Calculations on Ag2 Cu1 Sn1 [Amm2, orthorhombic] with SevenNet-l3i5 (machine-learned potential) yield a volume of the unit cell of 151.9 Å³ and a number of formula units Z of 2.
With r2SCAN meta-GGA, we obtain for Ga1 In5 Mg6 [Cmmm, orthorhombic] a cell volume V (Z = 2) of 527.8 Å³.
Calculations on HfV3O6 [R-3] with PET-OMat-S (machine-learned potential) yield a unit cell volume (hexagonal axes, Z = 6) of 797.9 Å³.
With GFN1-xTB (tight binding), we obtain for N4 Pb1 Si2 [I-42d, tetragonal] a conventional cell volume (Z = 4) of 351.0 Å³.